DFT results

Compound & Symmetry & Functional & Remark & Result \\
\hline
Mg4Pd2SrY & Amm2, #38 & PBEsol & - & unit-cell volume (16 atoms) 364.1 Å³ \\
IrNbSi & Pnma, #62 & MS1 & - & unit-cell volume (Z = 4) 175.9 Å³; volume per atom 14.66 Å³ \\
Al2Cu4Nb3Rh4Ti3 & Fmm2, #42 & PBEsol & - & unit-cell volume (64 atoms) 923.9 Å³; volume per atom 14.44 Å³ \\
CGe2 & Imm2, #44 & CHGNet 0.3.0 (machine-learned potential) & doubtful: it relaxed to a cell whose proportions differ from the given one's by over 8% & unit-cell volume (Z = 4) 182.5 Å³ \\
ordered In0.25Ga0.75Sb0.5As0.5 & R3m, #160 & r²SCAN & - & unit-cell volume (hexagonal axes) 654.0 Å³; number of atoms in the cell 24; volume per atom 27.25 Å³ \\
KO2Ta & P6_3/mmc, #194 & HSE06 & - & unit-cell volume 100.2 Å³; number of atoms in the cell 8 \\
As2C2Ti3Zr & P3m1, #156 & PET-OMat-S (machine-learned potential) & - & unit-cell volume 113.0 Å³; number of formula units Z 1 \\
CaO6Y4 & Cmcm, #63 & r²SCAN & - & unit-cell volume (44 atoms) 617.3 Å³ \\
CdO2Sn & Pm, #6 & PET-MAD-S 1.6+D3(BJ) (machine-learned potential) & - & unit-cell volume 199.7 Å³; number of formula units Z 3 \\
S2Se4Zr3 & C2/m, #12 & rVV10 & - & unit-cell volume 453.8 Å³; number of formula units Z 2 \\
ordered In0.6Ga0.4Sb0.2As0.8 & Cm, #8 & r²SCAN & - & unit-cell volume 545.4 Å³; number of atoms in the cell 20 \\
1T-NiTe2 & - & r2SCAN+D4 & - & unit-cell volume 67.98 Å³; number of atoms in the cell 3; volume per atom 22.66 Å³ \\
Ag2InSb & Pmm2, #25 & r²SCAN & - & unit-cell volume (Z = 1) 88.52 Å³ \\
MgCuGe & P4/nmm & r²SCAN & - & unit-cell volume (Z = 2) 98.46 Å³ \\
CTe2Th2 & R-3m, #166 & r2SCAN+rVV10 & - & unit-cell volume (hexagonal axes) 436.1 Å³; number of formula units Z 3 \\
Ti3W2Zn & Cmmm & MACE-MPA-0 (machine-learned potential) & - & unit-cell volume 188.2 Å³; number of atoms in the cell 12; volume per atom 15.69 Å³ \\
Pb3Se4 & C2/m, #12 & PBEsol & - & unit-cell volume 412.1 Å³; number of atoms in the cell 14; volume per atom 29.44 Å³ \\
LaPd4Si & Cmmm & MACE-MPA-0 (machine-learned potential) & - & unit-cell volume (Z = 2) 217.2 Å³ \\
B4SnZn & Pmmm, #47 & SevenNet-0 (machine-learned potential) & doubtful: it relaxed to a cell whose proportions differ from the given one's by over 8% & unit-cell volume (6 atoms) 67.39 Å³; volume per atom 11.23 Å³ \\
MgAl2O4 spinel & Fd-3m & BLYP & - & unit-cell volume (56 atoms) 553.3 Å³; volume per atom 9.880 Å³ \\
AgAl3Y4 & P4/mmm, #123 & r²SCAN & - & unit-cell volume 188.8 Å³; number of atoms in the cell 8 \\
Ba4In2Se5Te2 & P4/mbm, #127 & r2SCAN+rVV10 & - & unit-cell volume 839.5 Å³; number of atoms in the cell 26 \\
Ba24MnO40Si7 & I-4m2, #119 & r2SCAN0 & - & unit-cell volume (144 atoms) 2383 Å³; volume per atom 16.55 Å³ \\
AuCu3O12Y4 & Pm, #6 & r²SCAN & - & unit-cell volume (20 atoms) 247.8 Å³; volume per atom 12.39 Å³ \\